Compound  Symmetry  Method  Unit cell volume [Å³]  Number of formula units Z
Mo4HfSe9Te  P3m1  optB88-vdW  337.1  1